Q: What does DFT (r2SCAN) give for Ni₂AgPb in I4/mmm?
A: The unit cell volume is 121.3 Å³ and the number of atoms in the cell is 8.